Computed values

Compound, Space group, Functional, Result
ScTa3C4, Cmmm, r²SCAN, unscreened free-carrier plasma energy ħω_p 5.86 eV; lowest unscreened intraband plasma energy over electric-field directions 5.57 eV; lowest plasmon energy 22.73 eV; solar-weighted absorptance of an optically thick sample 44 %; daylight transmission at 10 nm thickness 51 %; hyperbolic window width 0.00 eV
tetragonal SnAu7Ba2, "P-4m2, #115", r²SCAN, unscreened free-carrier plasma energy ħω_p 3.95 eV; lowest unscreened intraband plasma energy over electric-field directions 3.20 eV; plasmonic figure of merit −ε′/ε″ at 633 nm 0.55; solar-weighted absorptance of an optically thick sample 39 %; daylight transmission at 10 nm thickness 36 %; hyperbolic window width 0.00 eV
tetragonal AlZn2Ni3, "P4/mmm, #123", r²SCAN, unscreened free-carrier plasma energy ħω_p 6.01 eV; lowest unscreened intraband plasma energy over electric-field directions 5.20 eV; lowest plasmon energy 15.91 eV; plasmonic figure of merit −ε′/ε″ at 633 nm 0.56; solar-weighted absorptance of an optically thick sample 37 %; daylight transmission at 10 nm thickness 39 %
monoclinic Ta5ScC4, "C2/m, #12", r²SCAN, unscreened free-carrier plasma energy ħω_p 3.24 eV; lowest unscreened intraband plasma energy over electric-field directions 2.65 eV; lowest plasmon energy 22.04 eV; solar-weighted absorptance of an optically thick sample 47 %; daylight transmission at 10 nm thickness 24 %; hyperbolic window width 0.00 eV
AgGe2Te4, P-42m, r²SCAN+rVV10, unscreened free-carrier plasma energy ħω_p 2.96 eV; lowest unscreened intraband plasma energy over electric-field directions 2.74 eV; lowest plasmon energy 0.85 eV; width of the transparency window above the plasmon 0.00 eV; solar-weighted absorptance of an optically thick sample 65 %; daylight transmission at 10 nm thickness 45 %